Calculated properties

C4H12N2O8P2Zn2 (P-1) by r2SCAN+rVV10 -> electron effective mass 0.79 m_0